DFT results

## CrNb12O12 (space group Im-3m, cubic)
DFT-r2SCAN results
net moment: 0.12 μB/atom

## TlNpSnCl6 (space group P-31c, trigonal)
r2SCAN+U results
site moments (Np): 3.71 μB

## C13H13AgN2O2S (space group P-1, triclinic)
r2SCAN+rVV10 results
bulk modulus: 14 GPa

## NbW3Se7Te (space group P3m1, trigonal), +3% uniaxial deformation along [1-100], cell otherwise fixed
GFN1-xTB (tight binding) results
density of states within about 0.4 eV of the Fermi level: 0.355 states/eV per atom

## BaZn2Si2O7 (space group Cmcm, orthorhombic), K_Ba center
r2SCAN with HSE06 band edges results
remark: further charges may be stable
transition level above valence band (0/-1): 1.20 eV
transition level below conduction band (0/-1): 4.07 eV

## MgNi2AsO6 (space group R3, rhombohedral), neutral Cu_i center, 40-atom supercell, referenced to the pure elements
DFT-r2SCAN results
remark: doubtful
defect formation energy: 1.51 eV

## CuNbF6 (space group P4_2/mcm, tetragonal)
DFT-HSE06 results
calculated band gap: 2.06 eV

## MgCo4As2 (space group P4_2/mnm, tetragonal)
r2SCAN + SOC results
spin magnetisation: 0.62 T